DFT results

r²SCAN+U gives the (011) orthorhombic BaDy₂NiO₅ surface [Immm] (terminated by a half-occupied layer of Ba over O) a Δz of surface Ba (positive away from the slab center) of -0.21 Å.

r2SCAN meta-GGA predicts that the (103) tetragonal Ba₂PdO₂F₂ surface [I4/mmm] (terminated by a half-occupied layer of O over F) has a Δz of surface O (positive away from the slab center) of -0.46 Å.

r2SCAN meta-GGA predicts that the (100) surface of α-BaZr(PO4)2 [C2/m] (ending in O over O and P) has a Δz of surface O (positive away from the slab center) of 0.26 Å.

r2SCAN meta-GGA gives the (110) orthorhombic Ba₂Sc₂O₅ surface [Pbam] (terminated by O over BaSc) a Δz of surface O (positive away from the slab center) of 0.03 Å.

r2SCAN meta-GGA gives the (001) monoclinic La₂Si₃O₉ surface [C2/m] (terminated by a half-occupied layer of O over 2 O and Si) a Δz of surface O (positive away from the slab center) of -0.33 Å.

r2SCAN meta-GGA predicts that the (021) surface of BaLaSi2 [Cmcm] (ending in La over Si) has a Δz of surface La (positive away from the slab center) of -0.07 Å.

r2SCAN meta-GGA predicts that the (01-11) surface of MgZn2N2 [P-3m1] (ending in N over MgZn2) has a Δz of surface N (positive away from the slab center) of -0.12 Å.

r2SCAN meta-GGA predicts that the (101) tetragonal platinum monoxide surface (terminated by O over 2 Pt) has a Δz of surface O (positive away from the slab center) of -0.05 Å.